Calculated properties

Calculations on BiThTe (Immm, No. 71) with r2SCAN+rVV10 yield a cell volume of 403.8 Å³, a number of formula units Z of 4 and a volume per atom of 33.65 Å³. With r2SCAN+rVV10, we obtain for In2Te2S (R3m, No. 160) a volume of the unit cell (hexagonal axes, 15 atoms) of 466.5 Å³ and a volume per atom of 31.10 Å³.